Simulation summary

## As2CaF12 (space group #122)
r2SCAN shifted to the HSE06 gap results
RI at 589 nm (polarization ⊥ c): 1.36
refractive index n in the crystallographic c direction at λ = 589 nm: 1.37

## Ag3F4Na (space group #59)
r2SCAN shifted to the HSE06 gap results
refractive index along the a axis at 589 nm: 1.78
refractive index at 589 nm for light polarized along b: 1.77
refractive index n in the crystallographic c direction at λ = 589 nm: 1.73

## C16H12BF4FeNO2 (space group P-1)
r2SCAN+rVV10 shifted to the HSE06 gap results
refractive index n at 41° from [010] (λ = 589 nm): 1.76
589 nm refractive index along an indicatrix axis inclined at 43° to a: 1.84
589 nm refractive index along an indicatrix axis inclined at 48° to a: 1.92

## Dy2OS2 (space group #62)
r2SCAN shifted to the HSE06 gap results
refractive index along the a axis at 589 nm: 2.34
refractive index at 589 nm for light polarized along b: 2.49
refractive index n in the crystallographic c direction at λ = 589 nm: 2.48

## C13H16N4OS (space group #2)
r2SCAN+rVV10 shifted to the HSE06 gap results
589 nm refractive index along an indicatrix axis inclined at 29° to a: 1.69
refractive index n at 23° from [010] (λ = 589 nm): 1.83
refractive index at 589 nm at 14° to the c axis: 2.01

## Br2I2Na2Sr (space group #12)
r2SCAN+rVV10 shifted to the HSE06 gap results
refractive index at 589 nm for light polarized along b: 1.82
589 nm refractive index along an indicatrix axis inclined at 21° to a: 1.82
refractive index at 589 nm at 43° to the c axis: 1.87

## HfNa2Pb3S6 (space group #12)
r2SCAN shifted to the HSE06 gap results
refractive index at 589 nm for light polarized along b: 2.98
589 nm refractive index along an indicatrix axis inclined at 5° to a: 3.03
refractive index at 589 nm nearly normal to the ab plane: 3.30

## CdGeHgSe4 (space group #82)
r2SCAN+rVV10 shifted to the HSE06 gap results
RI at 589 nm (polarization ⊥ c): 3.19
refractive index n in the crystallographic c direction at λ = 589 nm: 3.13

## K2Mn2C12O12·2H2O (space group #14)
r2SCAN+rVV10 shifted to the HSE06 gap results
refractive index at 589 nm for light polarized along b: 1.76
refractive index n in the crystallographic c direction at λ = 589 nm: 1.79
refractive index at 589 nm normal to the bc plane: 1.83

## C8H10Br2Cl4N6O2Pd (space group P-1)
r2SCAN+rVV10 shifted to the HSE06 gap results
589 nm refractive index along an indicatrix axis inclined at 24° to a: 1.66
refractive index at 589 nm at 11° to the c axis: 1.87
refractive index n at 28° from [010] (λ = 589 nm): 2.03

## AcNa2ScTe4 (space group #10)
r2SCAN+rVV10 shifted to the HSE06 gap results
refractive index along c* at a wavelength of 589 nm: 2.82
refractive index at 589 nm for light polarized along b: 3.20
refractive index along the a axis at 589 nm: 3.22

## Bi3ScO6 (space group R-3)
r2SCAN shifted to the HSE06 gap results
RI at 589 nm (polarization ⊥ c): 2.44
refractive index n in the crystallographic c direction at λ = 589 nm: 2.34

## Cs2CuCdBr6 (space group I4/mmm)
r2SCAN+rVV10 shifted to the HSE06 gap results
RI at 589 nm (polarization ⊥ c): 3.43
refractive index n in the crystallographic c direction at λ = 589 nm: 2.31

## FeO6TeYb (space group #163)
r2SCAN+U shifted to the HSE06 gap results
RI at 589 nm (polarization ⊥ c): 1.93
refractive index n in the crystallographic c direction at λ = 589 nm: 1.89

## Mn2Na3S6U (space group #12)
r2SCAN shifted to the HSE06 gap results
refractive index along c* at a wavelength of 589 nm: 2.42
refractive index at 589 nm for light polarized along b: 2.97
refractive index along the a axis at 589 nm: 2.98

## Cl5Nb (space group #14)
r2SCAN+rVV10 shifted to the HSE06 gap results
refractive index at 589 nm for light polarized along b: 2.16
refractive index at 589 nm at 62° to the c axis: 2.17
589 nm refractive index along an indicatrix axis inclined at 18° to a: 2.35

## GdHoCu2O4 (space group P-3m1)
r2SCAN shifted to the HSE06 gap results
RI at 589 nm (polarization ⊥ c): 2.23
refractive index n in the crystallographic c direction at λ = 589 nm: 2.05

## KYCuBr6 (space group C2)
r2SCAN+rVV10 shifted to the HSE06 gap results
refractive index at 589 nm at 41° to the c axis: 1.83
589 nm refractive index along an indicatrix axis inclined at 47° to a: 1.99
refractive index at 589 nm for light polarized along b: 2.10

## Ba4O9Pt3 (space group #1)
r2SCAN shifted to the HSE06 gap results
refractive index n at 11° from [010] (λ = 589 nm): 2.19
refractive index at 589 nm at 40° to the c axis: 2.21
refractive index along the a axis at 589 nm: 2.40

## Br6GeRbSb (space group #149)
r2SCAN+rVV10 shifted to the HSE06 gap results
RI at 589 nm (polarization ⊥ c): 2.26
refractive index n in the crystallographic c direction at λ = 589 nm: 2.22

## As6Ca3Ce2Ti (space group #12)
r2SCAN shifted to the HSE06 gap results
refractive index along the a axis at 589 nm: 3.14
refractive index at 589 nm for light polarized along b: 3.18
refractive index along c* at a wavelength of 589 nm: 3.17

## Al3Ca8Fe5O20 (space group #1)
r2SCAN+U shifted to the HSE06 gap results
refractive index along the a axis at 589 nm: 1.93
refractive index n in the crystallographic c direction at λ = 589 nm: 1.94
refractive index at 589 nm normal to the ac plane: 2.04

## Ga2MoO10Se2 (space group #62)
r2SCAN shifted to the HSE06 gap results
refractive index along the a axis at 589 nm: 1.91
refractive index at 589 nm for light polarized along b: 2.08
refractive index n in the crystallographic c direction at λ = 589 nm: 1.94

## ErFS (space group #129)
r2SCAN shifted to the HSE06 gap results
RI at 589 nm (polarization ⊥ c): 2.49
refractive index n in the crystallographic c direction at λ = 589 nm: 2.25